r2SCAN predicts that La2Co4SnGe3 (P4mm) has a mass density of 7.84 g/cm^3 and a cohesive energy E$_c$ of 4.61 eV per atom. Experiment gives MoSe2 (P63/mmc) a smallest direct gap of 1.57 eV (300 K, A exciton transition energy, exciton binding not added). rev-vdW-DF2 predicts that 2H-molybdenum(IV) selenide has a calculated direct band gap of 1.42 eV. r2SCAN predicts that Nb$_2$FeSe$_4$ (No. 8) has a mass density of 6.47 g/cm^3, a cohesive energy E$_c$ of 4.69 eV per atom and a density of states at the Fermi energy of 0.26 per eV per atom. r2SCAN gives TaTiCrO$_6$ (No. 8) a net magnetization of 0.00 μB/atom. r2SCAN predicts that LuBi (Pm-3m) has a mass density of 11.46 g/cm^3, a formation energy ΔE$_{cp}$ relative to the most competing phases of 399 meV per atom, a cohesive energy E$_c$ of 3.82 eV per atom and a density of states at the Fermi energy of 0.51 per eV per atom. r2SCAN+D4 predicts that HgAgNO$_3$ (No. 8) has a mass density of 6.86 g/cm^3. PBE predicts that ZrSiC$_2$ (No. 186) has a calculated lowest direct band-gap energy E$_{dir}$ of 0.906 eV. r2SCAN predicts that TiIrSn (F-43m) (no spin) has a B$_0$ of 160 GPa.